1. orthorhombic LaRh (010) on a tetragonal ZrAl3 (001) substrate, lattice match 2: r²SCAN+rVV10 work of interfacial separation 2.09 J/m2, minimum distance across the interface d_min 2.48 Å, V_CPD -1.44 eV
2. cubic Ca (100) on a tetragonal SnO (001) substrate: r²SCAN+rVV10 (remark: this method failed a lab check: work of separation) work of interfacial separation 0.56 J/m2
3. L12 VRh3 (110) on a cubic Y2O3 (110) substrate: r²SCAN+rVV10 (remark: this method failed a lab check: work of separation) work of interfacial separation 2.52 J/m2
4. P-6m2 InSe(0001) on Pnma Ca3SiO(110): r²SCAN+rVV10 work of interfacial separation 0.82 J/m2, minimum distance across the interface d_min 2.33 Å, interface dipole Δ 1.94 eV
5. hexagonal ZrNi3 (10-10) on a cubic TaN (100) substrate: r²SCAN+rVV10 work of interfacial separation 3.23 J/m2, minimum distance across the interface d_min 1.97 Å, V_CPD 1.73 eV
6. PbFCl-type CaHBr (001) on a perovskite YScO3 (001) substrate: r²SCAN+rVV10 work of interfacial separation 0.430 J/m2, minimum distance across the interface d_min 2.40 Å, interface dipole Δ 0.0459 eV
7. Cu (111) in contact with BeO (10−10): r²SCAN+rVV10 (remark: this method failed a lab check: a work of adhesion's change between two substrates) work of separation (WoS) 0.680 J/m2, adhesion work (no more than twice the surface energy of the metal) 0.683 J/m2, Young's contact angle 129 degrees
8. B1 KI (110) on a rhombohedral MgPdF6 (01-12) substrate: r²SCAN+rVV10 work of interfacial separation 0.432 J/m2, minimum distance across the interface d_min 2.65 Å, interface dipole Δ -1.80 eV
9. P4/mmm PdHg(101) on P-4m2 HgCdTe2(100) [zincblende (110)]: r²SCAN+rVV10 (remark: this method failed a lab check: work of separation) work of interfacial separation 0.93 J/m2
10. R-3 Mo3Te4(10-11) on P63mc AlN(11-20): r²SCAN+rVV10 (remark: this method failed a lab check: work of separation) work of interfacial separation 0.856 J/m2
11. Pm-3m TaIr3(100) on R-3m Ti8C5(01-12): r²SCAN+rVV10 work of interfacial separation 4.70 J/m2, minimum distance across the interface d_min 2.07 Å, V_CPD 1.33 eV
12. cubic InAs (110) on an orthorhombic LaYO3 (001) substrate: r²SCAN+rVV10 work of interfacial separation 1.32 J/m2, minimum distance across the interface d_min 2.16 Å
13. tetragonal BaTiO3 (210) on a trigonal CaMg2Sb2 (0001) substrate, lattice match 2: r²SCAN+rVV10 work of interfacial separation 1.19 J/m2, minimum distance across the interface d_min 1.90 Å
14. Sb(0001) on LaScO3(001) (orthorhombic perovskite structure): r²SCAN+rVV10 (remark: this method failed a lab check: a work of adhesion's change between two substrates) work of separation (WoS) 0.380 J/m2, adhesion work (no more than twice the surface energy of the metal) 0.378 J/m2
15. C15 MgCu2 (100) on an orthorhombic Ba2ZnSb2 (010) substrate: r²SCAN+rVV10 (remark: this method failed a lab check: work of separation) work of interfacial separation 1.56 J/m2
16. cubic RuAl (110) on an orthorhombic AlO2H (100) substrate, lattice match 2: r²SCAN+rVV10 (remark: this method failed a lab check: work of separation) work of interfacial separation 0.485 J/m2
17. trigonal ZrSe2 (0001) on a hexagonal ZnO (0001)A substrate: r²SCAN+rVV10 work of interfacial separation 1.14 J/m2, minimum distance across the interface d_min 1.83 Å, interface dipole Δ 0.596 eV
18. Re (0001) in contact with TaC (110): r²SCAN+rVV10 work of separation (WoS) 5.80 J/m2, adhesion work (no more than twice the surface energy of the metal) 5.80 J/m2, Young's contact angle 36.0 degrees, interface spacing 2.07 Å
19. cubic Co2MnSi (110) on a tetragonal CoPt (001) substrate: r²SCAN+rVV10 work of interfacial separation 4.43 J/m2, minimum distance across the interface d_min 2.32 Å, V_CPD 0.322 eV
20. RuAl (110) in contact with B-terminated MoB2 (0001): r²SCAN+rVV10 work of separation (WoS) 4.16 J/m2, adhesion work (no more than twice the surface energy of the metal) 4.16 J/m2, Young's contact angle 57 degrees, interface spacing 1.81 Å
21. cubic CsF (100) on a spinel ZnRh2O4 (100) substrate: r²SCAN+rVV10 work of interfacial separation 1.04 J/m2, minimum distance across the interface d_min 2.04 Å, interface dipole Δ -1.45 eV
22. P4/nmm NdOCl(001) on P41212 TeO2(100): r²SCAN+rVV10 work of interfacial separation 0.19 J/m2, minimum distance across the interface d_min 3.27 Å, interface dipole Δ 0.15 eV
23. orthorhombic LaYO3 (100) on a half-Heusler NbFeSb (110) substrate: r²SCAN+rVV10 work of interfacial separation 2.13 J/m2, minimum distance across the interface d_min 1.99 Å, interface dipole Δ -1.43 eV
24. tetragonal WSi2 (001) on a pyroxene-type BiGaO3 (100) substrate: r²SCAN+rVV10 (remark: this method failed a lab check: work of separation) work of interfacial separation 2.38 J/m2
25. rhombohedral Ti8C5 (0001) on a hexagonal MoTe2 (0001) substrate: r²SCAN+rVV10 (remark: this method failed a lab check: work of separation) work of interfacial separation 1.98 J/m2
26. rhombohedral Bi3Se4 (0001) on a X1-La2SiO5 (100) substrate: r²SCAN+rVV10 (remark: this method failed a lab check: work of separation) work of interfacial separation 0.36 J/m2
27. Fm-3m NdS(100) on I-42m Cu2WS4(001): r²SCAN+rVV10 (remark: this method failed a lab check: work of separation) work of interfacial separation 0.636 J/m2
28. bilayer PtTeSe: r²SCAN+rVV10 (remark: this method failed a lab check: work of separation) interlayer separation energy 0.384 J/m2
29. tetragonal Sn (110) on a NaCl-type HoAs (100) substrate: r²SCAN+rVV10 work of interfacial separation 0.827 J/m2, minimum distance across the interface d_min 2.97 Å, V_CPD 0.571 eV
30. I4/mmm Ba4As2O(001) on Fm-3m SrO(100), fit 2: r²SCAN+rVV10 work of interfacial separation 0.524 J/m2, minimum distance across the interface d_min 2.62 Å, interface dipole Δ 0.820 eV
31. Cm AlGa3N4(010) [wurtzite (11-20)] on Cm InGa3N4(010) [wurtzite (11-20)]: r²SCAN+rVV10 work of interfacial separation 3.97 J/m2, minimum distance across the interface d_min 1.93 Å, interface dipole Δ 0.141 eV
32. orthorhombic Sb2Se3 (100) on an orthorhombic SrN6 (011) substrate: r²SCAN+rVV10 work of interfacial separation 0.260 J/m2, minimum distance across the interface d_min 3.23 Å, interface dipole Δ -0.244 eV